{"formula": "kiddcreekite Cu6S8SnW", "case": "hole carriers", "xc": "HSE06 + SOC", "Seebeck coefficient at 300 K (doping 1e+18 per cm³) [μV/K]": 626, "Seebeck coefficient at 300 K (doping 1e+19 per cm³) [μV/K]": 428, "Seebeck coefficient at 300 K (doping 1e+20 per cm³) [μV/K]": 234, "Seebeck coefficient at 300 K (doping 1e+21 per cm³) [μV/K]": 77}
{"formula": "trigonal Sb2SeY3", "sg": "P-3m1", "xc": "r2SCAN+rVV10", "states at Fermi level with spin-orbit coupling [per eV per atom]": 0.28}
{"formula": "monoclinic F3Kr", "sg": "P21/c", "xc": "HSE06+D3(BJ)", "calculated band gap [eV]": 4.47}
{"formula": "tetragonal K8Nb5O24Os3", "sg": "I4/mmm", "xc": "r²SCAN", "shear modulus [GPa]": 125, "Young's modulus [GPa]": 312}